Computed values

According to r²SCAN+rVV10, CaZn2MnN16H32Cl8 in P2/m, No. 10 (remark: the magnetic order is undecided) has a net magnetization of 0.1 μB per atom.
According to r²SCAN, CoRhSb2 in Pmma, No. 51 has a net magnetization of 0.0 μB per atom.
According to r²SCAN, Mg2Fe3Sn in R-3m, No. 166 has a net magnetization of 0.0 μB per atom.
At the r²SCAN+U level, V2Si4O11 in P-1, No. 2 shows a net magnetization of 0.0 μB per atom.